Computed values

[Boltzmann equation in r2SCAN+U] rodolicoite (FePO4) (remark: without scattering by spins): r2SCAN+U Boltzmann-transport phonon thermal conductivity anisotropy factor (highest/lowest direction) at room temperature = 1.70, lattice thermal conductivity along the least conductive direction at room temperature (BTE, r2SCAN+U) = 1.36 W/m·K
[r²SCAN] titanium tungsten boride (TiWB) (space group Fmmm, no. 69): DOS(EF) = 0.60 per eV per atom
[r²SCAN] Sc2Fe2Si2C (space group C2/m, no. 12): elastic constant C11 = 298 GPa, elastic constant C12 = 94.5 GPa, elastic constant C13 = 64.4 GPa, elastic constant C22 = 281 GPa, elastic constant C23 = 120 GPa, elastic constant C33 = 246 GPa
[r2SCAN+SOC] intermetallic Au2Cu4Sn3Bi3 (space group P3m1, no. 156), neutral B_i, 36-atom cell: density of states N(E) averaged over approximately EF ± 0.4 eV = 0.364 states/eV per atom
[r²SCAN] intermetallic Y3Sn4 (space group Cmcm, no. 63): shear modulus G = 38.9 GPa, Young's modulus of elasticity = 97.6 GPa, Poisson ratio (ν) = 0.25, mass density = 6.41 g cm⁻³, modulus of hydrostatic compression = 65.9 GPa, elastic anisotropy index Aᵁ = 0.24
[r²SCAN] intermetallic Y3CrAl3Sn2 (space group P-62m, no. 189) (remark: metallic, and in good metals electrons carry most of the heat): Pugh's ratio B/G = 1.39, longitudinal speed of sound = 5.32 km/s, vt = 3.22 km/s, average acoustic velocity = 3.56 km/s, Debye temperature = 377 K, amorphous limit of the lattice thermal conductivity = 0.83 W/m·K
[r2SCAN + spin-orbit coupling] C15H16O2S2 (space group P-1, no. 2): magnitude of the valence-band spin splitting = 0.00 meV, k-linear spin-splitting coefficient of the valence band = 0.00 eV Å, spin splitting of the conduction band = 0.00 meV, SOC-induced spin-splitting parameter α (conduction band) = 0.00 eV Å
[r²SCAN] copper gallium aluminum oxide (CuGaAl2O5) (space group C2/m, no. 12): net magnetization = 0.00 Bohr magnetons per atom
[r2SCAN with HSE06 band edges] Ta3O6N (space group Cm), O vacancy, site 2a at 0.97 0 0.57, in the growth that favours it most (remark: further charges may be stable; By its imaginary polar vibration the perfect crystal would distort at 0 K, and these numbers are for the undistorted form): defect formation energy ΔHD,q (q = +2, EF = EV) = -4.19 eV, defect formation energy ΔHD,q (q = +1, EF = EV) = -0.88 eV, defect formation energy ΔHD,q (q = 0, EF = EV) = 2.44 eV
[r2SCAN with HSE06 band edges] scheelite-type CaMoO4, Mn_Mo, in the growth that favours it most (remark: further charges may be stable): defect formation energy ΔHD,q (q = +1, EF = EV) = 0.04 eV, defect formation energy ΔHD,q (q = 0, EF = EV) = 1.65 eV, defect formation energy ΔHD,q (q = -1, EF = EV) = 4.22 eV, defect formation energy ΔHD,q (q = -3, EF = EV) = 14.90 eV
[GGA-PBEsol] Sr2Ca4TeSe2S3 (space group C2): mean high-frequency relative permittivity = 5.602, direction-averaged n(0) = 2.367
[r2SCAN + spin-orbit coupling] niobium sulfide (Nb3S5) (space group P1, no. 1) (remark: The undoped crystal's own electrons and holes change the coefficient by 10 μV/K or more up to 10²⁰ per cm³ at 300 K, up to 10²⁰ at 600 K and up to 10²⁰ at 900 K, and the second set's often at heavier doping and lower temperature too. Those values hang on the overlap, and on giving electrons and holes the same relaxation time. r2SCAN can close a real gap. HSE06 gives these bands no gap): intrinsic σ/τ at room temperature = 5.1 ×10¹⁸ per Ω m s, intrinsic σ/τ at 600 K = 8.8 ×10¹⁸ per Ω m s, intrinsic σ/τ at 900 K = 12 ×10¹⁸ per Ω m s
[CHGNet 0.3.0 (machine-learned potential)] CoV (space group Pm-3m), +1% uniaxial strain along [110], other dimensions held: energy relative to the unstrained structure = 0.930 meV atom⁻¹, uniaxial stress (+ tensile, − compressive) = 2.143 GPa
[r2SCAN+rVV10 and r2SCAN] Sr2MgAsP (space group Cmc21, no. 36): centre of the most intense infrared absorption band = 320 1/cm, absolute infrared intensity of the most intense band = 439 km/mol, total infrared intensity = 1944 km/mol, highest polar longitudinal optical phonon frequency = 358 1/cm
[r2SCAN0] Ca6As3P (space group Cm, no. 8): computed VBM–CBM gap = 2.35 eV
[PET-OMAD-S (machine-learned potential)] intermetallic Ta5Al6 (space group Cmmm, no. 65): V/N = 16.2 Å³ per atom
[r2SCAN+rVV10] P-6m2 WN(10-10) on P-4m2 HgCdTe2(001) [zincblende (100)]: shortest nearest-neighbour distance across the interface = 3.42 Å, interface dipole Δ = 0.09 eV
[r2SCAN+rVV10] rubidium lithium thallium bromide (Rb2LiTlBr5) (space group Cmc21, no. 36): average QTAIM charge of Rb = 0.84 e, average QTAIM charge of Li = 0.90 e, average QTAIM charge of Tl = 0.87 e, average QTAIM charge of Br = -0.69 e
[linear response in r2SCAN] Sc3H2S2 (space group R-3m), spin-orbit: if heavy: electron-phonon coupling strength = 0.42
[r²SCAN] TiMoZn2 (space group P4/mmm): Drude plasma energy ħΩ_p = 4.19 eV, Fermi velocity vF (rms) = 4.41 ×10⁵ m/s, resistivity–mean free path product (ρλ) = 13.3 ×10⁻¹⁶ Ω m², lowest free-carrier plasma energy = 2.98 eV, max. plasma freq. = 4.68 eV, resistivity × MFP along the best axis = 11.3 ×10⁻¹⁶ Ω m²
[r²SCAN] intermetallic CaY3Ir8 (space group R3m, no. 160): ε″ (interband, 3 eV) = 15, ε″ (interband, 5 eV) = 5.8
[r2SCAN+U] double perovskite La2NiTiO6 (remark: without LO-TO splitting): ω_max(Γ) = 748 1/cm
[r²SCAN] intermetallic La2Pt5Al3 (space group Ibam, no. 72): reflectivity at 450 nm = 45 %, reflectivity at 550 nm = 49 %, reflectivity at 633 nm = 57 %, reflectivity at 650 nm = 57 %
[r²SCAN] Cu2SiSe2S (space group Cmc21, no. 36): Pugh's ratio B/G = 2.25, longitudinal speed of sound = 5.00 km/s, vt = 2.64 km/s, average acoustic velocity = 2.95 km/s, Debye temperature = 327 K, amorphous limit of the lattice thermal conductivity = 0.79 W/m·K
[HSE] Tl2CrFCl3 (space group Immm, no. 71): computed VBM–CBM gap = 1.52 eV
[GGA-PBEsol] intermetallic Pt2AuAg8 (space group C2/m, no. 12): E_f = -0.01 eV/atom
[PET-OMAD-S (machine-learned potential)] half-Heusler TaRuSb, +1.2% uniaxial strain along [001]: V/N = 19.2 Å³ per atom
[r²SCAN] (111) intermetallic Y4RhAl surface (space group F-43m, no. 216), terminated by 3 Y, with Al beneath and, on the other side, terminated by 3 Y, with RhAl3 beneath: average surface energy of the two slab faces = 1.18 J m-2, directionally averaged mean tensile surface stress f = 1.3 N/m
[Boltzmann equation in the hybrid HSE06] Ca3(BO3)P (space group P63/mmc), temperature: 300: mean phonon thermal conductivity at room temperature from Boltzmann transport with the HSE06 hybrid functional = 3.04 W/m·K, lowest principal lattice thermal conductivity (LTC) at room temperature from an HSE06 phonon BTE calculation = 2.87 W/m·K, ratio of maximum to minimum directional lattice thermal conductivity at room temperature from the Boltzmann transport equation with HSE06 = 1.18, mean relative phonon linewidth at room temperature (BTE, HSE06) = 2.85 %, relative coherence contribution to the lattice thermal conductivity at room temperature (BTE, HSE06) = 11.29 %
[r²SCAN] HfIrIn (space group P-62m): NN Ir–In separation = 2.70 Å, NN Hf–Ir separation = 2.88 Å
[r²SCAN] intermetallic Sc3TiNiPt (space group P4/mmm, no. 123), 1 + 1 superlattice (remark: doubtful: the cell isn't fully relaxed): density of states N(E) averaged over approximately EF ± 0.4 eV = 0.696 states/eV per atom, highest spin moment of any atom = 1.190 μB
[r2SCAN+rVV10] Y4PtAsTe2 (space group P2/m) (remark: metallic, and in good metals electrons carry most of the heat): Pugh's ratio B/G = 1.98, longitudinal speed of sound = 4.17 km/s, vt = 2.29 km/s, average acoustic velocity = 2.55 km/s, Debye temperature = 254 K, amorphous limit of the lattice thermal conductivity = 0.54 W/m·K